Calculated properties

Q: What does r²SCAN give for As2Se3 [R-3m]?
A: The net moment per formula unit is 0.00 μB.

Q: What does r2SCAN+rVV10 give for Li2ThSb2 [P-3m1]?
A: The total spin moment is 0.00 μB/formula unit.

Task: estimate the HSE result for Mg2ZnBeTe4 [I-4].
Answer: net moment per formula unit 0.00 μB

Q: What does r²SCAN give for ZnTi4N3 [P6_3/mcm]?
A: The net moment is 0.00 μB/formula unit.

Task: estimate the r2SCAN+rVV10 result for CaFe4(AsO4)2(SO4)4 [P1].
Answer: net moment per formula unit 0.00 μB

Task: estimate the r2SCAN+D3 result for LiCuVO4 [Imma] (remark: in its own antiferromagnetic order).
Answer: magnetic moment 0.00 μB per formula unit

Task: estimate the r2SCAN+D3(BJ) result for SmOBr [P4/nmm] (remark: other calculations of this phase find no net moment).
Answer: net moment per formula unit 5.00 μB

Task: estimate the r2SCAN+rVV10 result for Rb2Be4SiAs2 [P2/m].
Answer: net magnetic moment 0.00 μB/formula unit